## Ca4Zn2Ga in R-3m
r2SCAN results
Ca 3d partial density of states at the Fermi level per eV per Ca atom: 0.66
Zn 3d partial density of states at the Fermi level per eV per Zn atom: 0.003
Ga 4s partial density of states at the Fermi level per eV per Ga atom: 0.056
Ga 4p partial density of states at the Fermi level per eV per Ga atom: 0.21

## Ti4GaC3 MAX phase
r2SCAN results
Ti 3d partial density of states at the Fermi level per eV per Ti atom: 0.36
Ga 4s partial density of states at the Fermi level per eV per Ga atom: 0.024
Ga 4p partial density of states at the Fermi level per eV per Ga atom: 0.16
C 2p partial density of states at the Fermi level per eV per C atom: 0.029

## Sr2Pd6AuGe in C2/m
r2SCAN results
Sr 4d partial density of states at the Fermi level per eV per Sr atom: 0.19
Pd 4d partial density of states at the Fermi level per eV per Pd atom: 0.21
Au 5d partial density of states at the Fermi level per eV per Au atom: 0.069
Ge 4s partial density of states at the Fermi level per eV per Ge atom: 0.062
Ge 4p partial density of states at the Fermi level per eV per Ge atom: 0.55

## ScRuCuAl in Pmmm
r2SCAN results
Sc 3d partial density of states at the Fermi level per eV per Sc atom: 0.49
Ru 4d partial density of states at the Fermi level per eV per Ru atom: 0.54
Cu 3d partial density of states at the Fermi level per eV per Cu atom: 0.12
Al 3p partial density of states at the Fermi level per eV per Al atom: 0.29